Simulation summary

We ran r2SCAN on a Cr dopant on an In site (Cr$_\text{In}$) in non-crystalline indium-gallium-zinc-oxygen (14.3 at.% In, 14.3 at.% Ga, 14.3 at.% Zn and 57.1 at.% O) (mean over sites) (remark: the same calculation in HSE06 failed its lab check; a learned potential made the glass; only 2 of 6 sites gave a value) and found that its (0/-) defect level above the top of the valence band is 2.64 eV. When FeBON (Pmc21) is calculated with r2SCAN, the energy of cohesion is 5.76 eV/atom and the mass density is 4.99 g/cm^3. We ran r2SCAN on tetragonal Ba$_{2}$AgIn$_{3}$Ga$_{4}$ (No. 115) and found that its principal component of the electric field gradient at the barium site is -3.10 ×10²¹ V/m², its (V$_{xx}$ − V$_{yy}$)/V$_{zz}$ at the Ba site is 0.85, its magnitude of the Ba quadrupole coupling constant is 17.7 MHz, its highest ν$_{NQR}$(Ba) is 9.87 MHz, its principal component of the electric field gradient at the silver site is -2.62 ×10²¹ V/m² and its (V$_{xx}$ − V$_{yy}$)/V$_{zz}$ at the Ag site is 0.00. When monoclinic Y$_{5}$Ir$_{2}$ (100) (No. 15) (Y termination above Ir) is calculated with r2SCAN, the surface energy γ is 1.1 J/m².